* Mg2CdZn3Se6 [P3m1], in the Mg2CdZn3S6 lattice: r2SCAN+D4 calculated lowest direct bandgap 2.288 eV
* AuS [C2/c]: r²SCAN electronic density of states at the Fermi level N(E_F) 0.27 per eV per atom